First-principles data

## CaZnSi3O8 (P-1)
DFT (r2SCAN) results
elastic shear modulus: 42 GPa
E: 108 GPa

## Mg3CuAu4 (P4/mmm)
DFT (r2SCAN) results
N(E_F) with SOC: 0.28 per eV per atom

## ordered CaRuGe0.5Si0.5 (P4mm)
DFT (r2SCAN) results
per-atom electron population of the occupied Si(3p) states: 3.1
E_F-referenced center of mass of the occupied Si 3p partial DOS: -3.09 eV

## rhombohedral RbLaS2(0001)/cubic ZrO2(111) heterostructure
r2SCAN+rVV10 with HSE06 band edges results
valence band discontinuity ΔE_v (positive if higher in RbLaS2): 4.33 eV
conduction band discontinuity ΔE_c (positive if higher in RbLaS2): 2.76 eV

## RuNi4 (I4/m)
DFT (LDA) results
density of electronic states g(E) within roughly 0.2 eV on either side of the Fermi level: 1.541 states/eV per atom

## BaSrOSe (Pca2_1)
r2SCAN+rVV10 results
m_e*[010]: 0.30 m_0
a-axis electron effective mass: 0.44 m_0
effective electron mass in the c direction: 0.51 m_0

## ScHf3Pt12 (P4/mmm)
DFT (r2SCAN) results
unscreened free-electron (Drude) plasma energy: 3.10 eV
α_s (opaque sample): 46 %
daylight transmittance of a 10 nm film: 14 %
spectral width of the hyperbolic regime: 0.00 eV
interband ε_2 averaged over 800–2500 nm: 14

## LaMn4Ga8 (I4/mmm)
DFT (r2SCAN) results
nearest-neighbour bond length d(Mn–Ga): 2.62 Å
nearest-neighbour bond length d(La–Ga): 3.11 Å

## AuZn2Sn (Cm)
DFT (r2SCAN) results
ε′(633 nm): -20
imaginary part of the dielectric constant at a wavelength of 633 nm: 25

## Ra2NF (R-3m)
r2SCAN + spin-orbit coupling results
bandgap (r2SCAN, SOC included): 1.04 eV

## CrIr5 (Cmmm)
DFT (r2SCAN) results
remark: metallic, and in good metals electrons carry most of the heat
Pugh's ductility index (B/G): 1.48
longitudinal sound velocity: 5.56 km s⁻¹
transverse wave speed c_T: 3.31 km s⁻¹
mean sound velocity v_m: 3.67 km s⁻¹
Debye temperature T_D: 454 K
lower limit of lattice thermal conductivity: 1.2 W/(m K)

## Mg2Al2S2Se3 (P-3m1)
DFT (LDA) results
atomic volume: 21.5 A^3/atom

## wurtzite InN (P63mc)
PBEsol on HSE06 bands + spin-orbit coupling results
remark: doubtful: the differences between the cells may be largely numerical noise or rounding
directionally averaged electron mobility at 300 K: 6084 cm²/Vs
experiment: electron mobility = 3200 cm²/(V s) (wurtzite, 298 K, low doping)

## TmCd2 (P6/mmm), (10-11) surface, ending in Cd over Tm
DFT (r2SCAN) results
surface formation energy: 0.99 J/m2

## Li3Y3MnS8 (R-3m)
DFT (r2SCAN) results
atomic volume: 20.7 A^3/atom

## ZrVS2Se2 (P2/m), free-standing 2D crystal, 2 monolayers
r2SCAN+D3(BJ) results
cleavage energy E_cl: 0.41 J/m2

## carbon disulfide (P4_2/mnm)
optB88-vdW results
theoretical band gap E_g: 2.71 eV

## cubic spinel cadmium chromite
SCAN results
spin magnetic moment of Cr: 2.41 μB

## CeNi2Sn2 (I4/mmm)
DFT (r2SCAN) results
average net Bader charge per Ce atom: 1.53 e
average net Bader charge per Ni atom: -0.49 e
average net Bader charge per Sn atom: -0.27 e

## SrMgF4 (Cmc21)
DFT (r2SCAN) results
remark: signs depend on the cell's orientation
e15: 0.08 C/m2
e24: 1.25 C/m2
e31: 0.05 C/m2
e32: -0.05 C/m2
e33: -0.39 C/m2

## NbMoSi4 (P2)
DFT (r2SCAN) results
elastic tensor component C44: 156 GPa
elastic tensor component C55: 165 GPa
elastic tensor component C66: 153 GPa
elastic tensor component C15: -3.0 GPa
elastic tensor component C25: 2.7 GPa
elastic tensor component C35: -1.9 GPa

## BaCdP (C2/m)
r2SCAN+rVV10 results
atomic volume: 29.1 A^3/atom

## Sr2Ca3Ga2 (C2/m)
DFT (r2SCAN) results
elastic tensor component C44: 16.7 GPa
elastic tensor component C55: 14.4 GPa
elastic tensor component C66: 20.1 GPa
elastic tensor component C15: -0.7 GPa
elastic tensor component C25: -2.4 GPa
elastic tensor component C35: 5.2 GPa

## SrPtIn6 (P4/mmm)
MACE-MPA-0 (machine-learned potential) results
incompressibility: 47 GPa

## Imm2 Cu2SnTe3(010) on I4/mmm Ca4Bi2O(001)
r2SCAN+rVV10 with HSE06 band edges results
remark: this method failed a lab check: a barrier's change between two metals on one substrate
Schottky barrier height for electrons: 1.00 eV
Schottky barrier height for holes: -0.0768 eV

## ordered Ta0.6Nb0.4W (P2/m), neutral Nb on the W site (NbW) (next to 2 Nb, 2 Ta and 4 W), periodic cell with 40 atoms
OFR2 results
density of electronic states g(E) within roughly 0.4 eV on either side of the Fermi level: 0.816 states/eV per atom

## I-42d CuAlTe2(001) on Pm-3m BaSnO3(100), fit 2
r2SCAN+rVV10 results
separation work: 0.376 J/m2
minimum interfacial distance: 2.56 Å
interface dipole: 1.82 eV

## strontium titanate (Imma)
GW (G0W0 from r2SCAN) results
theoretical direct gap E_g^dir: 3.66 eV
quasiparticle weight at the valence band maximum: 0.74
QP weight at the CBM: 0.75
theoretical SOC-corrected band gap: 3.65 eV
theoretical lowest direct bandgap including spin-orbit interaction: 3.65 eV
experiment: SrTiO3 (Pm-3m): band gap = 3.2 eV (298 K); SrTiO3 (cubic perovskite, Pm-3m): smallest direct gap = 3.75 eV (Γ-Γ)

## tetragonal yttrium oxyfluoride, fixed PuOF cell
PET-OMat-S (machine-learned potential) results
remark: without LO-TO splitting
highest optical phonon frequency at Γ: 479 cm⁻¹

## PdH4 (I4/mmm)
DFT (r2SCAN) results
atomic volume: 6.8 A^3/atom

## α-germanium nitride, Si substitutional on N (SiN), Wyckoff 6c, x = 0.0, y = 0.68, z = 0.04
r2SCAN with HSE06 band edges results
ZPL energy for hole capture by the -1 charge state: 2.24 eV
d_FC (hole capture, initial charge state -1): 0.66 eV
average vibrational quantum for hole capture by a center of charge -1: 51 meV
Huang–Rhys factor S (lower bound, hole capture, q = -1): 13.0
photoluminescence peak energy for radiative recombination of a valence-band hole with the defect in charge state -1: 1.58 eV

## α-cristobalite gallium phosphate
HSE06+BSE results
binding energy of the lowest zero-momentum exciton: 1.143 eV
n at 589 nm including e–h interaction: 1.642
experiment: GaPO4 (quartz type, P3121): refractive index = 1.603 (at 589 nm)